First-principles data

We ran r²SCAN+U on Br2I4NpTl2 in C2/m and found that its calculated band gap is 1.57 eV.

When CaO4SiZn in Cmcm is calculated with hybrid DFT (HSE06), the calculated band gap is 4.89 eV.

We ran hybrid DFT (HSE06) on Cm(OH)2Cl in P21/m and found that its calculated band gap is 6.40 eV.

When F6InLa in Fm-3m ((001) in-plane biaxial strain of -1%) is calculated with vdW-DF3-opt1, the calculated band gap is 6.01 eV.

We ran r²SCAN+SOC on NSbTi2 in P63/mmc and found that its calculated band gap is 0.00 eV.

When Ac2NpRb2S6 in C2/m is calculated with hybrid DFT (HSE06), the calculated band gap is 2.82 eV.

We ran HSEsol on O6Sc2SrTi in P4/mmm (constrained to the SrSc2HfO6 lattice) and found that its calculated band gap is 0.88 eV.

We ran hybrid DFT (HSE06) on apatite-type Ba5FMn3O12 and found that its calculated band gap is 3.64 eV.

We ran hybrid DFT (HSE06) on AuTlZr in F-43m and found that its calculated band gap is 0.53 eV.

When Pb4Cd2Se3S3 in Pmmn (2 + 2 superlattice) is calculated with DFT (LDA), the calculated band gap is 0.32 eV.

When CaEuFeO6Sb in Pm is calculated with hybrid DFT (HSE06), the calculated band gap is 0.00 eV.

We ran DFT (r2SCAN) on UFeAs in C2/m and found that its calculated band gap is 0.00 eV.